Task: estimate the phonons at Γ and the response to a field (r2SCAN+rVV10) result for CdSeS (P213) (temperature: 600, bands: hse06, carriers: holes, doping: 19).
Answer: low-frequency dielectric constant used as input to AMSET 14.0 and effective PO phonon energy ħω_PO 21 meV

Task: estimate the phonons at Γ and the response to a field (r2SCAN+rVV10) result for Ba3Sn2 (#96).
Answer: low-frequency dielectric constant used as input to AMSET 27.2 and effective PO phonon energy ħω_PO 12 meV

Task: estimate the phonons at Γ and the response to a field (r2SCAN+rVV10) result for Ga2SbP (#122) (temperature: 600, bands: hse06, carriers: electrons, doping: 19).
Answer: low-frequency dielectric constant used as input to AMSET 13.8 and effective PO phonon energy ħω_PO 39 meV

Q: What does phonons at Γ and the response to a field (r2SCAN+rVV10) give for KNaAl2Sb8 (Pmn21) (temperature: 600, carriers: electrons, doping: 19)?
A: The low-frequency dielectric constant used as input to AMSET is 15.7 and the effective PO phonon energy ħω_PO is 13 meV.

Q: What does phonons at Γ and the response to a field (r2SCAN+rVV10) give for HfSe2 (#164)?
A: The low-frequency dielectric constant used as input to AMSET is 31.3 and the effective PO phonon energy ħω_PO is 26 meV.

Task: estimate the phonons at Γ and the response to a field (r2SCAN) result for Ba2SiSb4 (#122) (temperature: 300, bands: hse06, carriers: electrons, doping: 19).
Answer: low-frequency dielectric constant used as input to AMSET 22.2 and effective PO phonon energy ħω_PO 11 meV